Simulation summary

3R-copper indium oxide (CuInO2) by r2SCAN, harmonic → first phonon band gap edge ratio from r2SCAN (upper/lower, 1 when there is no gap) 1.11, vibrational zero-point energy at the r²SCAN level 57.9 meV/atom, vib. entropy (298 K, r2SCAN) 95.6 J/(mol K)
2H-copper aluminum oxide (CuAlO2) by r2SCAN, harmonic → first phonon band gap edge ratio from r2SCAN (upper/lower, 1 when there is no gap) 1, vibrational zero-point energy at the r²SCAN level 78.1 meV/atom, vib. entropy (298 K, r2SCAN) 64.4 J/(mol K) [measured: CuAlO2 (R-3m): standard entropy = 67 J/(mol K) (298 K)]